DFT results

Formula & Space group & Theory & Result \\
\hline
SeS2 & C2 & r2SCAN meta-GGA & refractive index for polarisation parallel to the a-axis 2.157; n$_b$ 2.364; refractive index for light polarized along the c axis 3.059 \\
BiTiSbO$_6$ & P312 & r2SCAN meta-GGA & refractive index for light polarized perpendicular to the c axis 2.347; refractive index for light polarized along the c axis 2.280 \\
ABBF & R3 & r²SCAN and r²SCAN+rVV10 & refractive index for light polarized perpendicular to the c axis 1.517; refractive index for light polarized along the c axis 1.443 \\
K$_2$HgSnSe$_4$ & I-42m & r2SCAN meta-GGA & refractive index for light polarized perpendicular to the c axis 2.268; refractive index for light polarized along the c axis 2.748 \\
Ag$_3$AuS$_2$ & R32 & r2SCAN meta-GGA & refractive index for light polarized perpendicular to the c axis 2.679; refractive index for light polarized along the c axis 2.811 \\
Tl$_3$AsS$_3$ & R3m & r2SCAN meta-GGA & refractive index for light polarized perpendicular to the c axis 3.060; refractive index for light polarized along the c axis 2.853 \\
Ba4BiAsO & I4mm & r2SCAN meta-GGA & refractive index for light polarized perpendicular to the c axis 2.885; refractive index for light polarized along the c axis 2.804 \\
C₅H₈LiNO₄ & P1 & r²SCAN and r²SCAN+rVV10 & refractive index with the optical electric field at polar angle 10° from the z-axis and azimuthal angle 21° from the x-axis 1.537; refractive index with the optical electric field at polar angle 85° from the z-axis and azimuthal angle −99° from the x-axis 1.610; refractive index with the optical electric field at polar angle 82° from the z-axis and azimuthal angle 170° from the x-axis 1.631 \\
AsSe$_2$ & C2 & r²SCAN and r²SCAN+rVV10 & refractive index with the optical electric field at polar angle 1° from the z-axis and azimuthal angle 0° from the x-axis 2.629; n$_b$ 3.274; refractive index for polarisation parallel to the a-axis 3.539 \\
ordered Sn$_{0.75}$Ge$_{0.25}$S & Pm & r²SCAN and r²SCAN+rVV10 & refractive index with the optical electric field at polar angle 79° from the z-axis and azimuthal angle 180° from the x-axis 3.341; refractive index with the optical electric field at polar angle 11° from the z-axis and azimuthal angle 0° from the x-axis 3.528; n$_b$ 3.602 \\
Ga$_3$SiCN$_3$ & Pm & r2SCAN meta-GGA & n$_b$ 2.351; refractive index with the optical electric field at polar angle 1° from the z-axis and azimuthal angle 0° from the x-axis 2.361; refractive index with the optical electric field at polar angle 89° from the z-axis and azimuthal angle 180° from the x-axis 2.397 \\